According to DFT (r2SCAN), Y2S2Se (Imm2, no. 44) has a unit-cell volume (Z = 2) of 270.6 Å³ and a volume per atom of 27.06 Å³.
According to DFT (r2SCAN), La2Pt3P (Fmmm, no. 69) has a cell volume V of 1061 Å³ and a number of formula units Z of 8.
According to DFT (r2SCAN), MoGe2 (P6222, no. 180) has a cell volume of 135.3 Å³ and a number of formula units Z of 3.
At the DFT (r2SCAN) level, LiGaAl (Cmcm, no. 63) shows a cell volume (Z = 4) of 190.3 Å³ and a volume per atom of 15.86 Å³.
At the PET-OMat-S (machine-learned potential) level, HfTiMo2N4 (C2/m, no. 12) shows a unit cell volume of 168.7 Å³ and a number of formula units Z of 2.
At the DFT (PBEsol) level, PbSi3Ge8 (P1) shows a unit cell volume of 278.3 Å³, a number of atoms in the cell of 12 and a volume per atom of 23.19 Å³.
According to LAK, galena (PbS) has a volume of the unit cell of 227.5 Å³ and a number of atoms in the cell of 8.
According to r2SCAN+U, Rb2MgV3F12 (C2/m, no. 12) has a conventional cell volume (Z = 2) of 555.1 Å³.
According to PET-OMat-S (machine-learned potential), CrNiSe2 (P-31m, no. 162) (remark: not the ground state) has a cell volume (Z = 3) of 203.2 Å³ and a volume per atom of 16.94 Å³.
At the DFT (r2SCAN) level, WC-type VN shows a unit cell volume of 17.09 Å³ and a number of formula units Z of 1.
According to DFT (r2SCAN), Ba4PtAu2 (C2/m, no. 12) has a conventional cell volume of 565.0 Å³, a number of formula units Z of 2 and a volume per atom of 40.36 Å³.
According to PET-OMat-S (machine-learned potential), Fe5Si (P-62m, no. 189) has a volume of the conventional unit cell (6 atoms) of 64.02 Å³.
According to MACE-MPA-0 (machine-learned potential), La3Y5O12 (Pm) has a unit cell volume of 285.4 Å³, a number of formula units Z of 1 and a volume per atom of 14.27 Å³.
At the PET-OMAD-S+D3(BJ) (machine-learned potential) level, gurimite (Ba3V2O8) shows a volume of the conventional unit cell (hexagonal axes, 39 atoms) of 589.8 Å³.
At the DFT (PBEsol) level, SnMg2F6 (P-62m) shows a cell volume V (Z = 1) of 121.9 Å³.
At the DFT (LDA) level, WMoO4 (Cm) shows a cell volume of 129.8 Å³ and a number of atoms in the cell of 12.
At the vdW-DF level, SrAu2 (P6/mmm, no. 191) shows a cell volume of 82.77 Å³, a number of formula units Z of 1 and a volume per atom of 27.59 Å³.
At the SevenNet-l3i5 (machine-learned potential) level, TlYbF3 (Pm-3m, no. 221) shows a unit cell volume (5 atoms) of 88.51 Å³ and a volume per atom of 17.70 Å³.
At the optPBE-vdW level, YLu3Si4 (Cm) shows a unit cell volume (Z = 2) of 330.1 Å³.
According to PET-OMAD-S (machine-learned potential), Li2CuSbS4 (Pc, no. 7) has a unit cell volume (Z = 2) of 329.4 Å³.
According to DFT (LDA), LiF (Fm-3m) has a unit cell volume of 59.89 Å³ and a number of formula units Z of 4.
At the DFT (PBE) level, BaSrZrRuO6 (Pmmm) shows a unit cell volume of 137.6 Å³ and a number of formula units Z of 1.
According to r2SCAN+U, Co2SbO6 (P-31m) has a cell volume (Z = 1) of 85.05 Å³.
According to r2SCAN+rVV10, Li2LaAs2 (P4/nmm, no. 129) has a volume of the unit cell (Z = 2) of 193.3 Å³.
At the rev-vdW-DF2 level, Na2MgHgF6 (R3, no. 146) shows a unit cell volume (hexagonal axes) of 416.0 Å³, a number of formula units Z of 3 and a volume per atom of 13.87 Å³.
According to DFT (r2SCAN), Hf2Co2Ir2ZnAl (P-4m2) has a unit cell volume of 117.9 Å³ and a number of formula units Z of 1.
At the DFT (PBEsol) level, BaBe2PAs (I4mm, no. 107) shows a unit cell volume (Z = 2) of 182.7 Å³.
At the HSEsol level, Cs7NaPd4I24 (Cm, no. 8) shows a cell volume of 2884 Å³ and a number of atoms in the cell of 72.
According to r2SCAN+rVV10, Lu2Se2S (Fddd, no. 70) has a unit-cell volume of 2037 Å³ and a number of atoms in the cell of 80.
According to PET-OMat-S (machine-learned potential), LaAl4AgS8 (R3m, no. 160) has a unit cell volume (hexagonal axes, Z = 3) of 871.2 Å³.
At the PET-OMAD-S (machine-learned potential) level, rhombohedral Al4C3 (R-3m) shows a unit cell volume (hexagonal axes, 21 atoms) of 241.2 Å³.
According to DFT (PBEsol), Cu2Zn3Ga3 (R32, no. 155) has a unit cell volume (hexagonal axes) of 341.6 Å³ and a number of atoms in the cell of 24.